r2SCAN meta-GGA predicts that Cu2 Na2 O6 Ru1 (C2/m) has a site magnetic moment (max.) of 1.43 μ_B, a saturation magnetic polarisation J_s of 0.00 T and a magnitude of the spin polarisation P at the Fermi energy of 0.0 %.

r2SCAN+U predicts that SrMn(PO4)2 (C2/c) has a site magnetic moment (max.) of 2.54 μ_B, a saturation magnetic polarisation J_s of 0.00 T and a ferromagnetic stabilization energy relative to the lowest competing magnetic order of -3 meV per magnetic atom.

r2SCAN+U gives F6 Hf1 Ni1 (R-3) a site magnetic moment (max.) of 1.77 μ_B, a saturation magnetic polarisation J_s of 0.00 T and a ferromagnetic stabilization energy relative to the lowest competing magnetic order of -1 meV per magnetic atom.

r2SCAN meta-GGA predicts that B6 Cr2 Ni3 (Amm2) has a site magnetic moment (max.) of 1.55 μ_B, a saturation magnetic polarisation J_s of 0.00 T and a magnitude of the spin polarisation P at the Fermi energy of 0.0 %.

r2SCAN+rVV10 predicts that BiCmBr6 (P2_1/m) (remark: the magnetic order is undecided) has a site magnetic moment (max.) of 6.79 μ_B, a saturation magnetic polarisation J_s of 0.35 T and a ferromagnetic stabilization energy relative to the lowest competing magnetic order of 0.0 meV per magnetic atom.

r2SCAN meta-GGA gives Gd2 Sb4 Zn1 (I-4m2) a site magnetic moment (max.) of 7.08 μ_B, a saturation magnetic polarisation J_s of 0.00 T, a magnitude of the spin polarisation P at the Fermi energy of 0.0 % and a ferromagnetic stabilization energy relative to the lowest competing magnetic order of -4 meV per magnetic atom.

r2SCAN meta-GGA gives cubic cobalt diselenide a site magnetic moment (max.) of 1.11 μ_B, a saturation magnetic polarisation J_s of 0.23 T, a magnitude of the spin polarisation P at the Fermi energy of 99 % and a ferromagnetic stabilization energy relative to the lowest competing magnetic order of 54 meV per magnetic atom.

r2SCAN+U predicts that Ca1 Co1 O2 (I-42d) has a site magnetic moment (max.) of 2.48 μ_B, a saturation magnetic polarisation J_s of 0.00 T and a ferromagnetic stabilization energy relative to the lowest competing magnetic order of -7 meV per magnetic atom.

PBE+U predicts that vanadium dioxide (Pmn2_1) (remark: the magnetic order is undecided) has a site magnetic moment (max.) of 0.83 μ_B, a saturation magnetic polarisation J_s of 0.38 T and a ferromagnetic stabilization energy relative to the lowest competing magnetic order of 0.0 meV per magnetic atom.

r2SCAN+U+rVV10 predicts that Br6 Mn1 Re1 (Imm2) has a site magnetic moment (max.) of 4.45 μ_B, a saturation magnetic polarisation J_s of 0.00 T and a ferromagnetic stabilization energy relative to the lowest competing magnetic order of -32 meV per magnetic atom.

r2SCAN meta-GGA gives Co1 Fe1 Si1 (Pnma) a site magnetic moment (max.) of 2.60 μ_B, a saturation magnetic polarisation J_s of 1.20 T, a magnitude of the spin polarisation P at the Fermi energy of 45 % and a ferromagnetic stabilization energy relative to the lowest competing magnetic order of 41 meV per magnetic atom.

r2SCAN+rVV10 predicts that K1 La1 O6 Tc2 (P4/mmm) has a site magnetic moment (max.) of 1.36 μ_B, a saturation magnetic polarisation J_s of 0.00 T and a ferromagnetic stabilization energy relative to the lowest competing magnetic order of -412 meV per magnetic atom.